Simulation summary

Calculations on Zr2VN3 in P-3m1 with DFT (r2SCAN) (remark: doubtful) yield a DOS within ~0.2 eV of EF of 0.503 states/eV per atom, a G_VRH of 152.6 GPa, a VRH Young's modulus of 385.1 GPa, an elastic stiffness constant C11 of 446.7 GPa, an elastic stiffness constant C12 of 153.9 GPa and an elastic stiffness constant C13 of 195.2 GPa.
With DFT (r2SCAN), we obtain for TiSiC2 in R3m a ρ_calc of 3.316 g/cm³, an average nearest-neighbor distance ⟨dNN⟩ of 1.760 Å, a lattice parameter a of 3.160 Å, a c lattice constant of 17.37 Å and an average of the 3 shortest interatomic distances from the Ti site of 2.010 Å.